{"formula": "CoAl4Ni2Cu", "sg": "#99", "xc": "PET-OMat-S (machine-learned potential)", "B_0 [GPa]": 148}
{"formula": "magnesium tetraboride", "sg": "#62", "case": "B monovacancy (VB), Wyckoff 8d, x = 0.13, y = 0.06, z = 0.44", "xc": "r2SCAN with HSE06 band edges", "remark": "further charges may be stable", "zero-phonon transition energy for hole capture by the q = -2 defect [eV]": 0.40, "relaxation energy E_rel (hole capture, initial charge -2) [eV]": 0.37, "⟨ħω⟩ (h⁺ capture, initial q = -2) [meV]": 56, "HR factor S, lower limit (h⁺ capture, charge state -2)": 6.7, "classical barrier height E_b for nonradiative h⁺ capture at q = -2 [eV]": 0.00}
{"formula": "Fe4O3F5", "sg": "#63", "case": "temperature: 300 K", "xc": "r2SCAN+U", "median mean free path of heat carriers [nm]": 19, "median phonon group velocity (heat-carrying modes) [km/s]": 3.2, "median relaxation time τ of the heat carriers [ps]": 4.5}
{"formula": "La8Ag2Au", "sg": "#12", "xc": "r²SCAN", "reflectance at 450 nm [%]": 63, "reflectance at 550 nm [%]": 68, "reflectance at 633 nm [%]": 69, "reflectance at 650 nm [%]": 68}
{"formula": "ordered Sn0.75Ge0.25O2", "sg": "#71", "case": "Ge self-interstitial (Ge_{i})", "xc": "r2SCAN with HSE06 band edges", "remark": "further charges may be stable", "transition level ε(+2/+4) measured from the VBM [eV]": 1.76, "transition level ε(+2/+4) measured down from the CBM [eV]": 1.11, "transition level ε(+1/+2) measured from the VBM [eV]": 2.79, "transition level ε(+1/+2) measured down from the CBM [eV]": 0.08, "transition level ε(0/+1) measured from the VBM [eV]": 2.85, "transition level ε(0/+1) measured down from the CBM [eV]": 0.02}
{"formula": "Ni5Al", "sg": "Cmmm", "xc": "r²SCAN", "remark": "metallic, and in good metals electrons carry most of the heat", "bulk-to-shear modulus ratio": 2.07, "P-wave velocity V_P [km/s]": 6.42, "v_t [km/s]": 3.48, "mean sound speed [km/s]": 3.88, "Debye temperature (Θ_D) [K]": 523, "theoretical minimum κ_L [W m⁻¹ K⁻¹]": 1.5}
{"formula": "ScHf5N6", "sg": "C2/m", "case": "(10-1) surface", "xc": "r²SCAN", "γ_surf [J/m^2]": 1.67}
{"formula": "germanium dioxide", "sg": "#12", "case": "uniaxial strain ε = -0.5% along [001]", "xc": "r²SCAN", "energy relative to the unstrained structure [meV per atom]": 0.042, "uniaxial stress (tension positive) [GPa]": -0.118}
{"formula": "Y2Pt2In", "sg": "#71", "xc": "GGA-PBEsol", "remark": "without LO-TO splitting", "highest-frequency Γ mode without LO–TO splitting [cm⁻¹]": 186}
{"formula": "SrZrBi2O8", "sg": "#12", "xc": "HSE", "remark": "without LO-TO splitting", "highest-frequency Γ mode without LO–TO splitting [cm⁻¹]": 736}
{"formula": "Pb2RhF7", "sg": "P21/c", "xc": "r²SCAN", "electron DOS effective mass [m0]": 3.4, "300 K effective density of conduction-band states N_C [cm^-3]": 1.6e+20, "energy difference between the first and second conduction bands [eV]": 0.00, "hole eff. mass [m0]": 7.3, "m*_DOS,h [m0]": 5.6, "valence-band effective DOS at 300 K [cm^-3]": 3.3e+20}
{"formula": "Sc2RuPt", "sg": "#123", "xc": "r²SCAN", "electronic density of states at the Fermi level N(E_F) [per eV per atom]": 0.27}
{"formula": "BaLa2Sc2O7", "sg": "#136", "case": "O monovacancy (VO), on the 8j site with fractional coordinates 0.3, 0.3, 0.29", "xc": "DD-RSH-CAM", "remark": "further charges may be stable", "transition level ε(+1/+2) measured from the VBM [eV]": 3.83, "transition level ε(+1/+2) measured down from the CBM [eV]": 2.73, "transition level ε(0/+1) measured from the VBM [eV]": 4.80, "transition level ε(0/+1) measured down from the CBM [eV]": 1.75}
{"formula": "Ni2Ga3 on c-BN(110)", "xc": "r2SCAN with HSE06 band edges", "remark": "this method failed its lab check", "Schottky barrier to the conduction band [eV]": 2.56, "Schottky barrier to the valence band [eV]": 3.22}
{"formula": "Rb2TeSe4", "sg": "#12", "case": "(110)-oriented surface", "xc": "r2SCAN+rVV10", "γ_surf [J/m^2]": 0.26}
{"formula": "ZnIn3", "sg": "#62", "xc": "r²SCAN", "bare Drude plasma energy [eV]": 7.36, "minimum unscreened ħω_p over polarizations [eV]": 7.23, "lowest bulk plasmon energy [eV]": 11.21, "localised surface plasmon Q factor (−ε_1/ε_2) for 633 nm light": 2.2, "fraction of incident sunlight absorbed by an opaque specimen [%]": 12, "visible light transmittance of a 10 nm film [%]": 14}